First-principles data

chalcopyrite CuAlS2 (space group I-42d); rev-vdW-DF2; unit cell volume 296.6 Å³; number of formula units Z 4
Ta2RuCu (space group Cmmm); r²SCAN; volume of the conventional unit cell (8 atoms) 122.4 Å³
cubic strontium tin oxide (space group Pm-3m); PET-MAD-S 1.6+D3(BJ) (machine-learned potential); volume of the unit cell 66.41 Å³; number of formula units Z 1
InGaAlN3 (space group P3m1); PET-OMat-S (machine-learned potential); cell volume 76.51 Å³; number of formula units Z 1; volume per atom 12.75 Å³
Cu3PdO4 (space group Cmmm); r²SCAN+U+rVV10; cell volume V (Z = 2) 177.8 Å³; volume per atom 11.11 Å³
Ca2Bi3 (space group C2/m); PET-OMat-S (machine-learned potential); conventional cell volume 330.8 Å³; number of atoms in the cell 10; volume per atom 33.08 Å³
CsRbIn2O2 (space group Cm); HSE; unit cell volume (12 atoms) 324.5 Å³
AuAlS2 (space group Pccm); PET-OMat-S+D3(BJ) (machine-learned potential); conventional cell volume (8 atoms) 172.9 Å³
CsAgZnSe2 (space group I-4m2); HSE03+SOC; unit cell volume (10 atoms) 277.8 Å³
ZrHf2Se4Te2 (space group P3m1); rev-vdW-DF2; unit cell volume 238.9 Å³; number of atoms in the cell 9
In3Ga2As3Sb2 (space group Imm2); GGA-PBEsol; unit cell volume 567.2 Å³; number of atoms in the cell 20
Cu3Zn2Al (space group Cmmm); HSE; unit cell volume 156.6 Å³; number of atoms in the cell 12